First-principles data

Formula & Space group & Theory & Result \\
\hline
K2TaCl6 & Fm-3m & r2SCAN+rVV10 & site moments (Ta) 0.55 μB \\
Ba$_{3}$Sc$_{2}$Ge$_{4}$O$_{14}$ & C2, no. 5 & DFT (r2SCAN) & nearest neighbours (Ge–O) 1.71 Å; nearest neighbours (Sc–O) 1.99 Å; nearest neighbours (Ba–O) 2.50 Å \\
LaYNiIr & Amm2, no. 38 & DFT (r2SCAN) & field gradient Vzz (Ni) 4.61 ×10²¹ V/m²; field gradient's asymmetry (Ni) 0.33; quadrupole coupling size (Ni) 18.1 MHz; highest NQR line (Ni) 9.19 MHz \\
Sc$_{5}$CSe$_{2}$ & Pbam, no. 55 & DFT (r2SCAN) & nearest neighbours (Sc–C) 2.27 Å; nearest neighbours (Sc–Se) 2.77 Å \\